## Hf4Zr2S3 (P-1)
N12 results
unit cell volume (9 atoms): 169.4 Å³